First-principles data

K3PuO4(OH)2·2H2O (P2_1/c), evaluated at temperature T = 300 K / r2SCAN meta-GGA / κL ∥ a (within one 100 nm grain) 0.96 W/(m K) / lattice thermal conductivity along the b axis within a single 100 nm grain 0.89 W/(m K)
tetramanganese nitride (Pm-3m), uniaxial ε_[111] = +1.6%, ε⊥ = 0 / MACE-MPA-0 (machine-learned potential) / E_strain 2.355 meV per atom / applied uniaxial stress (σ > 0 for tension) 4.404 GPa
MgYIn2O (P4/mmm) / r2SCAN+rVV10 / computed bandgap 0.00 eV
Ba3Sb2O6 (P-1), holes / HSE06 with spin–orbit coupling (remark: The holes are so heavy that they may hop rather than move in bands, which the calculation assumes) / thermoelectric power (TEP) at 600 K with doping of 1e+18 per cubic centimetre 686 μV/K / thermoelectric power (TEP) at 600 K with doping of 1e+19 per cubic centimetre 488 μV/K / thermoelectric power (TEP) at 600 K with doping of 1e+20 per cubic centimetre 288 μV/K / thermoelectric power (TEP) at 600 K with doping of 1e+21 per cubic centimetre 71 μV/K
Ba3Mn2O5 (Immm), at the lattice parameters of Ba3Cu2O5 / DFT (PBEsol) / DOS within ~0.2 eV of EF 0.173 states/eV per atom / spin polarisation near the Fermi level -6.30 % / maximum spin magnetic moment on a single atom 2.867 Bohr magnetons
Sc2InSn3 (I4_1/amd) / r2SCAN meta-GGA / Fermi-level DOS including spin-orbit effects 0.42 per eV per atom
K6NpO6 (R-3) / r2SCAN+U / computed bandgap 2.96 eV
Fe8Sn2B3 (Pmmn) / r2SCAN meta-GGA / bare plasma frequency ωpl 2.48 eV / rms band velocity at the Fermi level 2.35 ×10⁵ m/s / ρ·λ 22.9 ×10⁻¹⁶ Ω m² / minimum plasma energy ħω_p 2.24 eV / maximum plasma energy ħω_p 2.61 eV / ρλ along the most favorable axis 18.7 ×10⁻¹⁶ Ω m²
BaOsAsO6 (P312) / r2SCAN meta-GGA (remark: not the ground state) / volume 14.5 Å³ per atom
Ba2BiScO6 (Fm-3m), at 300 K / r2SCAN meta-GGA / isochoric volumetric heat capacity 2.36 MJ/(m³ K) / cubic anharmonic force as a percentage of the harmonic force at classical thermal displacements 15
silver gallium telluride (I-42d) / Boltzmann equation in r2SCAN / proportion of κL due to wave-like phonon tunnelling at 300 K (Boltzmann equation, r2SCAN) 5.00 % / ratio of largest to smallest principal lattice thermal conductivity at 300 K from the phonon Boltzmann equation at the r²SCAN level 1.02 / lattice thermal conductivity along the least conductive direction at 300 K (BTE, r2SCAN) 1.69 W/(m K) / ⟨Γ/ω⟩ (phonon BTE, r2SCAN, 300 K) 3.11 % / average κL (r2SCAN, 300 K) 1.7 W/(m K) [experiment: thermal conductivity 1 W/(m K) (chalcopyrite, 300 K)]
Cs2Au2HfSe3S (P1) / PET-OMAD-S (machine-learned potential) / lowest zone-centre optic mode frequency (negative when imaginary) 28.99 1/cm
Ba4InTaO8 (Cmmm) / HSE06 hybrid DFT / ΔEf -2.75 eV atom⁻¹
C28H28N4O2S2 (P-1) / r2SCAN+rVV10 / elastic stiffness constant C44 12.1 GPa / elastic stiffness constant C55 2.7 GPa / elastic stiffness constant C66 5.1 GPa / elastic stiffness constant C14 2.4 GPa / elastic stiffness constant C15 -0.3 GPa / elastic stiffness constant C16 0.1 GPa
ErBiGeO5 (Pbca) / r2SCAN meta-GGA / electric field gradient Vzz at Bi -51.3 ×10²¹ V/m² / η of the EFG at Bi 0.12 / magnitude of the Bi quadrupole coupling constant 523 MHz / highest zero-field quadrupole resonance frequency of the Bi nuclei 87.1 MHz / electric field gradient Vzz at Ge -3.64 ×10²¹ V/m² / η of the EFG at Ge 0.87
wurtzite cadmium telluride / r2SCAN+rVV10 / bulk modulus B 42 GPa [experiment: CdTe (phase not stated): bulk modulus 42.4 GPa (298 K, adiabatic, from measured elastic constants)]